Calculated properties

Na2NiPtO4 (#10) by r2SCAN+U -> distance to the convex hull 0.0 meV per atom, crystal density 7.02 g/cc, E_form (SOC) -1.382 eV atom⁻¹
UOICl (R3m) by r2SCAN+rVV10 -> distance to the convex hull 35 meV per atom, E_coh per atom 5.29 eV atom⁻¹, crystal density 7.01 g/cc, E_form (SOC) -2.387 eV atom⁻¹
C16H14BaO8 (#15) by r2SCAN+rVV10 -> distance to the convex hull 186 meV per atom, E_coh per atom 5.22 eV atom⁻¹, crystal density 1.92 g/cc
Rb2AgCaCl5 (#36) by r2SCAN+rVV10 -> distance to the convex hull 13 meV per atom, E_coh per atom 3.63 eV atom⁻¹, crystal density 3.27 g/cc
MgAl2Si6O16 (P1) by DFT (r2SCAN) -> distance to the convex hull 57 meV per atom, E_coh per atom 6.33 eV atom⁻¹, crystal density 2.42 g/cc
Li2AcNpF8 (#82) by r2SCAN+U -> distance to the convex hull 66 meV per atom, crystal density 6.19 g/cc
LuScN2 (R-3m) by DFT (r2SCAN) -> distance to the convex hull 22 meV per atom, E_coh per atom 6.59 eV atom⁻¹, crystal density 8.35 g/cc
NaBaCrH6 (F-43m) by DFT (r2SCAN) -> distance to the convex hull 0.0 meV per atom, E_coh per atom 2.68 eV atom⁻¹, crystal density 3.05 g/cc
Rb3Sc3HfS8 (R-3m) by r2SCAN+rVV10 -> distance to the convex hull 2 meV per atom, E_coh per atom 5.11 eV atom⁻¹, crystal density 3.64 g/cc, E_form (SOC) -2.011 eV atom⁻¹
Cs2SnI5Cl (#107) by r2SCAN+rVV10 -> distance to the convex hull 16 meV per atom, E_coh per atom 2.71 eV atom⁻¹, crystal density 4.64 g/cc, E_form (SOC) -1.192 eV atom⁻¹
Ca4Mg4O(PO4)4F3 (#5) by DFT (r2SCAN) -> distance to the convex hull 38 meV per atom, E_coh per atom 5.59 eV atom⁻¹, crystal density 3.21 g/cc
C4H8Li2O8 (#2) by r2SCAN+rVV10 -> distance to the convex hull 91 meV per atom, E_coh per atom 4.58 eV atom⁻¹, crystal density 1.78 g/cc